DFT results

According to r2SCAN+rVV10, C14H14S2 (P21) has a shear modulus of 3.7 GPa, a Young's modulus of 9.9 GPa, a Poisson ratio of 0.34, a density of 1.35 g/cm³, a hydrostatic bulk modulus of 10.2 GPa and a universal anisotropy index of 1.8.
At the SCAN+rVV10 level, Sn3Hf2S6Se4 (P3m1, #156) (P = 1 GPa) shows a hole mass (harmonic mean over directions) of 0.335 m_e.